Computed values

Calculations on Cd₃HgTe₄ (#215) with r²SCAN+rVV10 shifted to the HSE06 gap yield an absorption coefficient at 589 nm from direct transitions of 7.1 per μm and a photovoltaic efficiency limit of a 0.5 μm film from direct optical transitions of 31.5 %.
Calculations on Tl₃TaPo₄ (#217) with r²SCAN+rVV10 shifted to the HSE06 gap yield an absorption coefficient at 589 nm from direct transitions of 16 per μm and a photovoltaic efficiency limit of a 0.5 μm film from direct optical transitions of 21.4 %.
Calculations on Bi₅AgSe₈ (#216) with r²SCAN shifted to the HSE06 gap + SOC yield an absorption coefficient at 589 nm from direct transitions of 31 per μm and a photovoltaic efficiency limit of a 0.5 μm film from direct optical transitions of 29.2 %.
With r²SCAN shifted to the HSE06 gap, we obtain for terbium nitride (#225) an absorption coefficient at 589 nm from direct transitions of 22 per μm and a photovoltaic efficiency limit of a 0.5 μm film from direct optical transitions of 19.4 %.
With r²SCAN+rVV10 shifted to the HSE06 gap, we obtain for CsZr6CI14 (Cmce) an absorption coefficient at 589 nm from direct transitions of 17 per μm.
With r²SCAN shifted to the HSE06 gap + SOC, we obtain for Sn₃Mg₈Ge (#221) an absorption coefficient at 589 nm from direct transitions of 12 per μm and a photovoltaic efficiency limit of a 0.5 μm film from direct optical transitions of 1.1 %.
With r²SCAN+rVV10 shifted to the HSE06 gap, we obtain for CsKPtBi2 (Pmma) an absorption coefficient at 589 nm from direct transitions of 31 per μm and a photovoltaic efficiency limit of a 0.5 μm film from direct optical transitions of 11.7 %.
Calculations on FeAgRb₂Br₆ (#225) with r²SCAN+U+rVV10 shifted to the HSE06 gap yield an absorption coefficient at 589 nm from direct transitions of 0.49 per μm and a photovoltaic efficiency limit of a 0.5 μm film from direct optical transitions of 14.1 %.
With r²SCAN shifted to the HSE06 gap, we obtain for skutterudite Os₄ThP₁₂ an absorption coefficient at 589 nm from direct transitions of 11 per μm and a photovoltaic efficiency limit of a 0.5 μm film from direct optical transitions of 8.6 %.
With r²SCAN shifted to the HSE06 gap, we obtain for SnRuFeTi (#216) an absorption coefficient at 589 nm from direct transitions of 57 per μm and a photovoltaic efficiency limit of a 0.5 μm film from direct optical transitions of 0.1 %.